Simulation summary

rev-vdW-DF2 predicts that a 2D form of FeTaTe<sub>3</sub> (P2<sub>1</sub>/m) (2 monolayers) (remark: doubtful) has a spin polarisation in the vicinity of the Fermi level of 11.52 %.
r2SCAN predicts that CrS<sub>2</sub> (chromium disulfide) (Pa-3) (remark: doubtful) has a spin polarisation in the vicinity of the Fermi level of 21.44 %.
MS1 gives the (11-20) surface of NiCu3Al (R3m) (9.1 Å film) (remark: doubtful) a spin polarisation in the vicinity of the Fermi level of -22.95 %.
r²SCAN+rVV10 gives HfMoNi<sub>2</sub>Ge<sub>4</sub> (P4mm) a spin polarisation in the vicinity of the Fermi level of -39.26 % and a highest spin magnetic moment among all atomic sites of 0.384 μB.
r2SCAN gives TaTiV<sub>2</sub>Pd<sub>12</sub> (I4/mmm) (remark: doubtful: the average over energy may be far from the value at the Fermi level itself, and can even change the other way) a spin polarisation in the vicinity of the Fermi level of 67.83 %.
r²SCAN+rVV10 predicts that Nb substituting for Pt (site 1 of 2) in VPt3S8 (P-3m1) (1 in 9) (remark: doubtful: the run may have ended in a false, metastable or unconverged electronic or spin state) has a spin polarisation in the vicinity of the Fermi level of 29.31 % and a net spin magnetisation per cell of 2.422 μB.
PBEsol gives Fe₂UGe₂ (I4/mmm) (uniaxial [001] strain of +2%) a spin polarisation in the vicinity of the Fermi level of 52.43 % and a σ (uniaxial, tension positive) of 3.350 GPa.
PBEsol gives CaCoO<sub>2</sub> (P4/mmm) (at p = 4 GPa) a spin polarisation in the vicinity of the Fermi level of -73.57 % and a highest spin magnetic moment among all atomic sites of 1.512 μB.